Mg4Se2I3Br (Cm) / rVV10 / unit-cell volume 560.0 Å³ / number of atoms in the cell 20
cesium rubidium gold phosphide (CsRbAu4P2) (I-4m2) / r2SCAN+rVV10 / unit cell volume 505.9 Å³ / number of formula units Z 2
PbSi3CGe3 (Pmm2) / DFT-LDA / unit cell volume 160.4 Å³ / number of atoms in the cell 8 / volume per atom 20.05 Å³
CaIr2SiP (I4mm) / DFT (PBEsol) / conventional cell volume 159.2 Å³ / number of formula units Z 2 / volume per atom 15.92 Å³